Formula; Symmetry; Method; Color coordinate L*; CIELAB a* (+ red, − green); Yellowness (b*); Chroma C*
zirconium copper germanide Zr3Cu4Ge6; I4/mmm; r²SCAN; 79; 0.00; 6; 6
strontium silver silicide Sr3Ag2Si4; C2/m; r²SCAN; 68; 5; -3; 6
Ca2Au3AlGe4; P-4m2; r²SCAN; 75; 3; -1; 3
intermetallic BaMg3Al; P21/m; r²SCAN; 85; 0.00; -2; 2
Ta3VGe2C2; P3m1; r²SCAN; 76; 0.00; 1; 1
intermetallic Nb5VRh2; P-4m2; r²SCAN; 86; -2; 1; 2
manganese zinc carbide Mn2ZnC; P63/mmc; r²SCAN; 75; 2; 2; 3
Zr4CoP; P4/mcc; r²SCAN; 79; 0.00; 3; 3
hafnium vanadium antimonide Hf5VSb2; I4/mcm; r²SCAN; 76; 2; 2; 3
strontium palladium indium silicide SrPd2InSi; P4/nmm; r²SCAN; 86; -2; 17; 17
sodium barium rhodium phosphide NaBaRh4P4; Cmmm; r²SCAN; 68; -1; -2; 3
BaSrIn; I4mm; r²SCAN; 77; 0.00; 10; 10